When Na2BePH (P21/m) is calculated with r2SCAN shifted to the HSE06 gap, the index of refraction for 589 nm light polarized perpendicular to the bc-plane is 2.32, the nc(589 nm) is 2.70 and the refractive index along the b axis at 589 nm is 2.91.

We ran r2SCAN+rVV10 on YSbSe3 (P2_1/m) and found that its yttrium phonon band centre is 139 1/cm, its antimony phonon band centre is 108 1/cm and its selenium phonon band centre is 130 1/cm.

When PdPtCuGa (F-43m) is calculated with DFT (r2SCAN), the absorption cross section per unit volume of a small sphere in water from 400 to 700 nm is 25 μm²/μm³ and the absorption cross section per unit volume of a small sphere in water from 700 to 1350 nm is 5.7 μm²/μm³.

When CsZnScS3 (Cmcm) is calculated with r2SCAN+rVV10, the hull distance is 0.0 meV atom⁻¹, the cohesive energy of the solid is 4.35 eV atom⁻¹ and the D_calc is 3.82 g/cm³.

We ran DFT (r2SCAN) on the Zr 3d photoelectron line of Pb4ZrTi3O12 (I4mm) (reference: zirconium, in space group 194) and found that its EB referred to the valence-band maximum (VBM) is 179.74 eV, its core-level shift (CLS) is 0.94 eV, its initial-state component of the XPS chemical shift is -1.03 eV and its screening correction to the initial-state core-level shift is 1.97 eV.

We ran DFT (r2SCAN) on Ba3ScRu2O9 (P-3m1) and found that its max. atomic-sphere spin moment ms is 1.29 μB.

We ran hybrid DFT (HSE06) on interstitial chromium (Cr_i) in wurtzite GaN (P6_3mc) (remark: further charges may be stable) and found that its (3+/2+) thermodynamic transition level above the valence band edge is 1.40 eV, its (3+/2+) thermodynamic transition level below the conduction band edge is 1.80 eV, its (2+/+) thermodynamic transition level above the valence band edge is 2.46 eV and its (2+/+) thermodynamic transition level below the conduction band edge is 0.74 eV.

When Sc3RuGa3Ge2 (P-62m) is calculated with DFT (PBEsol), the bulk modulus is 111 GPa.

We ran the Bethe-Salpeter equation (on r2SCAN's bands) on cubic Ag2O (Pn-3m) and found that its S1 exciton binding energy (BSE) is 0.105 eV, its E(S1) − E(T1) is 15.6 meV and its energy spacing from the lowest singlet exciton (S1) to the first nondark one is 105 meV.

When the germanium vacancy (V_Ge) in BaCu6Ge2S8 (Pbcm) (site 4c at 0.01 0.25 0) is calculated with hybrid DFT (HSE06) (remark: further charges may be stable), the (2−/4−) thermodynamic transition level above the valence band edge is 1.97 eV and the (2−/4−) thermodynamic transition level below the conduction band edge is 0.12 eV.

We ran r2SCAN+D3(BJ) on C12H9NOS2 (P2_1/c) (at 2 GPa) and found that its maximum first-shell H–neighbour separation r_max is 1.088 Å and its ΔV/V is -10.90 %.

When GeAsSe(001) (Pnna) deposited on Sc2O3(100) (Ia-3) is calculated with r2SCAN+rVV10, the interfacial work of separation is 0.78 J/m^2, the minimum atom–atom distance between film and substrate is 1.78 Å and the interfacial dipole is 0.68 eV.

We ran r2SCAN with spin–orbit coupling on n-type carriers in TeSO5 (P-1) (remark: The electrons are so heavy that they may hop rather than move in bands, which the calculation assumes) and found that its maximum power factor per unit relaxation time (PF/τ) at 300 K is 3.6 ×10¹⁰ W/(m K² s), its maximum power factor per unit relaxation time (PF/τ) at 600 K is 3.3 ×10¹⁰ W/(m K² s) and its maximum power factor per unit relaxation time (PF/τ) at 900 K is 3.0 ×10¹⁰ W/(m K² s).

When Fe5Pt4Ni4 (I4/m) is calculated with DFT (PBEsol), the theoretical band gap is 0.0 eV.

When Y5HfZn6 (Immm) is calculated with DFT (r2SCAN), the mean atomic volume is 22 Å³ per atom.

We ran r2SCAN+U on FrNiNbO2F4 (C2) and found that its mean atomic volume is 16 Å³ per atom.